r²SCAN gives CuCoS4 (space group P2_1/c) a magnetic moment of 0.07 μB per atom.

r²SCAN predicts that Ba2Pd4GeSb3 (space group P-4m2) has a V_zz at the Ba nucleus of 1.33 ×10²¹ V/m², an EFG asymmetry (Ba) of 0.64, an abs(C_Q) for Ba of 7.61 MHz, a frequency of the uppermost Ba NQR line of 4.06 MHz, a V_zz at the Ge nucleus of -11.5 ×10²¹ V/m² and an EFG asymmetry (Ge) of 0.00.

r²SCAN gives La2FePt3As4 (space group P-4m2) an average Bader charge of La of 1.64 e, an average Bader charge of Fe of 0.39 e, an average Bader charge of Pt of -0.85 e and an average Bader charge of As of -0.28 e.

r²SCAN gives Ca2Pd3ZnAs4 (space group P-4m2) a Ca 3d partial density of states at the Fermi level per eV per Ca atom of 0.17, a Pd 4d partial density of states at the Fermi level per eV per Pd atom of 0.37, a Zn 3d partial density of states at the Fermi level per eV per Zn atom of 0.013, an As 4s partial density of states at the Fermi level per eV per As atom of 0.049 and an As 4p partial density of states at the Fermi level per eV per As atom of 0.46.

r²SCAN predicts that LaMgCuGe2 (space group I-4m2) has an unscreened free-carrier plasma energy ħω_p of 3.31 eV, a minimum unscreened ħω_p over polarizations of 2.99 eV, a lowest plasmon energy of 14.02 eV, a solar absorptance of an opaque sample of 49 %, a visible light transmittance of a 10 nm film of 21 % and a width of the energy range where the principal components of Re ε differ in sign of 0.00 eV.

r²SCAN gives PtCo4Pd (space group P3m1) (keeping the FeCo4Pd lattice) a theoretical band gap of 0.00 eV.

PBEsol+SOC gives TlCoCl3 (space group P6_3/mmc) a magnetic moment of 0.60 μB per atom.

HISS+SOC predicts that Cu4SSeTe2 (space group P3m1) (under biaxial strain of +1% in the (10-10) plane) has a theoretical band gap of 0.00 eV.

r²SCAN predicts that URu2Rh (space group P4/mmm) has an average Bader charge of U of 1.32 e, an average Bader charge of Ru of -0.37 e and an average Bader charge of Rh of -0.57 e.

r2SCAN with HSE06 band edges predicts that Nd on Tb's site in Tb3CuSnS7 (space group P63) (in the growth that favours it most) (remark: further charges may be stable) has a formation energy ΔE_f with the Fermi level at the center of the bandgap of 0.01 eV.

GGA-PBEsol predicts that Li2BaAsP (space group Fmm2) has a VRH shear modulus G of 39.09 GPa, a polycrystalline Young's modulus (Hill) of 90.86 GPa, a formation energy referenced to the I4/mmm phases of Li2BaAs2 and Li2BaP2 of 8.163 meV atom⁻¹, a Poisson's ratio from the Hill-averaged bulk and shear moduli of 0.162, a longitudinal wave speed c_L in a polycrystal of 4.833 km s⁻¹ and a S-wave velocity of the polycrystalline material of 3.069 km s⁻¹.

r²SCAN predicts that ScMgZrPd (space group P4mm) has an average volume of scandium atoms by Bader partitioning of 12.2 Å³, an average volume of magnesium atoms by Bader partitioning of 8.0 Å³, an average volume of zirconium atoms by Bader partitioning of 30.2 Å³ and an average volume of palladium atoms by Bader partitioning of 29.1 Å³.

r2SCAN+rVV10 predicts that Cu2(OH)3Cl (space group P21/m) has an O–H nearest-neighbor distance of 0.97 Å, a Cu–O nearest-neighbor distance of 1.91 Å and a H–Cl nearest-neighbor distance of 2.24 Å.

mTASK gives α-Zn3P2 (under biaxial strain of -3% in the (001) plane) a theoretical band gap of 0.88 eV. In experiments on unstrained Zn3P2 (P42/nmc), the band gap is 1.5 eV.

HSE06 predicts that K2ScBiTe4 (space group P2/m) (remark: doubtful) has an electron band mass of 0.27 m_e.

SevenNet-l3i5 (machine-learned potential) predicts that CsRbO2 (space group C2) (C2 order with 62% unlike pairs) has a ΔE_f of -1.00 eV atom⁻¹.